First-principles data

We ran r2SCAN with HSE06 band edges on Si on Mg's site in Ca4MgSi2N6 [Fddd] (in the growth that favours it most) (remark: further charges may be stable) and found that its formation energy at the VBM for charge state +2 is -1.21 eV, its formation energy at the VBM for charge state +1 is 1.23 eV, its formation energy at the VBM for charge state 0 is 3.56 eV, its formation energy at the VBM for charge state -1 is 6.51 eV and its formation energy at the VBM for charge state -2 is 9.82 eV.